tetragonal YbH4As2 (No. 141); PBEsol; conventional cell volume (Z = 4): 467.5 Å³
rhombohedral Sr2Ca2Zn3 (No. 166); r²SCAN; conventional cell volume (hexagonal axes, Z = 3): 643.6 Å³